First-principles data

* Li4ZrTiSi2O10 (P4mm, No. 99): DFT-PBEsol cell volume 189.1 Å³, number of atoms in the cell 18
* MnB4 (manganese tetraboride) (Immm, No. 71): DFT-r2SCAN cell volume 72.80 Å³, number of formula units Z 2
* LuAlF6 (Fm-3m, No. 225): DFT-HSE06 cell volume (Z = 4) 489.9 Å³
* PbCaSn2O6 (P4/mmm, No. 123): DFT-PBEsol cell volume (Z = 1) 133.0 Å³
* CsB4O6 (P-3, No. 147): DFT-r2SCAN cell volume (Z = 2) 301.8 Å³, volume per atom 13.72 Å³
* Pt4Au (I4/m, No. 87): DFT-HSE06 (remark: doubtful: it relaxed to a cell whose proportions differ from the given one's by over 8%) cell volume (10 atoms) 156.4 Å³
* ZrTiW2Si2 (P4mm): PET-MAD-S 1.6 (machine-learned potential) cell volume 98.28 Å³, number of formula units Z 1
* SrBe2AsP (I4mm, No. 107): DFT-r2SCAN cell volume 176.5 Å³, number of atoms in the cell 10
* BaCuSn2 (Cmcm): DFT-r2SCAN cell volume 439.2 Å³, number of formula units Z 4
* Cu2GeS3 (Imm2): HSEsol cell volume 215.5 Å³, number of formula units Z 2
* Sc2OsNi (P4/mmm, No. 123): BEEF-vdW cell volume (Z = 1) 65.67 Å³
* YbAgRuSi2 (F222, No. 22): DFT-HSE06 cell volume (Z = 4) 346.0 Å³, volume per atom 17.30 Å³